Simulation summary

Compound, Space group, Case, Theory, Remark, Result
CoFe3S4, "P-42m, #111", -, r²SCAN, -, largest atom-resolved magnetic moment 3.00 Bohr magnetons; saturation magnetisation μ_0M_s 0.00 T
amorphous Hf56Ta27Al17 oxide, -, -, r2SCAN+rVV10, a learned potential made the glass, specific heat capacity in the harmonic approximation at 500 K 0.358 J g⁻¹ K⁻¹; specific heat capacity in the harmonic approximation at 600 K 0.372 J g⁻¹ K⁻¹
La3PdSi3, C2/m, -, r²SCAN, -, V/N 24 Å³/atom
Ca2Mg3Pt2In, Cm, -, r²SCAN, -, "abs. cross section per particle volume (small sphere in water, 400–700 nm) 27 μm²/μm³; abs. cross section per particle volume (small sphere in water, 700–1350 nm) 5.2 μm²/μm³"
L12 Ni3Sn, "Pm-3m, #221", +1.6% strain applied along the [001] axis, r²SCAN, -, electronic density of states near the Fermi level (within about 0.2 eV) 0.664 states/eV per atom; mean magnitude of the group velocity on the Fermi surface 1.511 10⁵ m/s; energy difference ΔE with respect to the unstrained lattice 1.683 meV per atom; uniaxial normal stress (compression negative) 2.798 GPa
BaPtSn4, "Cmcm, #63", -, r²SCAN, -, electric field gradient (EFG) Vzz at barium nuclei -2.97 ×10²¹ V/m²; asymmetry parameter of the electric field gradient at Ba 0.19; Ba quadrupolar coupling constant CQ (absolute value) 16.9 MHz; position of the highest-frequency peak in the barium NQR spectrum 8.51 MHz
Ba4AgSn3O12, "Im-3m, #229", 119Sn Mössbauer effect, r²SCAN, -, electric field gradient (EFG) Vzz at tin nuclei 6.19 ×10²¹ V/m²
BaPbHgO2Cl2, "Cm, #8", -, vdW-DF-C09, -, E_f -1.8 eV atom⁻¹